Simulation summary

| crystal | space group | theory | remark | result |
|---|---|---|---|---|
| RbAuI3 | C2/m | r²SCAN with spin–orbit coupling | The undoped crystal's own electrons and holes change the coefficient by 10 μV/K or more up to 10¹⁹ per cm³ at 600 K and up to 10²⁰ at 900 K, and the second set's often at heavier doping and lower temperature too. Those values, of which some even have their sign reversed, hang on the gap, and on giving electrons and holes the same relaxation time. r2SCAN usually makes a gap too narrow. HSE06 gives these bands a gap of 0.79 eV | undoped σ/τ along the least conducting axis at room temperature 1.2e-05 ×10¹⁸ per Ω m s; undoped σ/τ along the least conducting axis at 600 K 0.0052 ×10¹⁸ per Ω m s; undoped σ/τ along the least conducting axis at 900 K 0.046 ×10¹⁸ per Ω m s |
| AgInTe2 (silver indium ditelluride) | P-4m2 | r²SCAN with spin–orbit coupling | The undoped crystal's own electrons and holes change the coefficient by 10 μV/K or more up to 10¹⁸ per cm³ at 300 K, up to 10¹⁹ at 600 K and up to 10²⁰ at 900 K, and the second set's often at heavier doping and lower temperature too. Those values, of which some even have their sign reversed, hang on the gap, and on giving electrons and holes the same relaxation time. r2SCAN usually makes a gap too narrow. HSE06 gives these bands a gap of 0.45 eV | intrinsic electrical conductivity in the a direction divided by the relaxation time at room temperature 0.082 ×10¹⁸ per Ω m s; intrinsic electrical conductivity in the a direction divided by the relaxation time at 600 K 0.56 ×10¹⁸ per Ω m s; intrinsic electrical conductivity in the a direction divided by the relaxation time at 900 K 1.5 ×10¹⁸ per Ω m s; undoped electrical conductivity over relaxation time along the c axis at room temperature 0.064 ×10¹⁸ per Ω m s; undoped electrical conductivity over relaxation time along the c axis at 600 K 0.48 ×10¹⁸ per Ω m s; undoped electrical conductivity over relaxation time along the c axis at 900 K 1.3 ×10¹⁸ per Ω m s |